Formula  Space group  Method  Result
K3Lu3Se2S4  C2/m, No. 12  HSE06  volume of the unit cell (Z = 2) 633.0 Å³
Pt6Al8Si  R-3  PBEsol  volume of the unit cell (hexagonal axes, Z = 3) 708.7 Å³
CsNa2Bi  R-3m, No. 166  PBE  volume of the unit cell (hexagonal axes, 12 atoms) 511.1 Å³
SnSi3Ge4  P-43m, No. 215  PBE  volume of the unit cell 190.6 Å³; number of formula units Z 1
RbYS2  P63/mmc, No. 194  PET-OMat-S (machine-learned potential)  volume of the unit cell 221.1 Å³; number of atoms in the cell 8; volume per atom 27.63 Å³
CoPd5Si3  I-4m2  HSE12s  volume of the unit cell 260.4 Å³; number of formula units Z 2; volume per atom 14.47 Å³
In2Te5(I)  Cc  r2SCAN+rVV10  volume of the unit cell 984.8 Å³; number of formula units Z 4
Sc4AsTe4  C2/m, No. 12  PBEsol  volume of the unit cell 453.8 Å³; number of atoms in the cell 18; volume per atom 25.21 Å³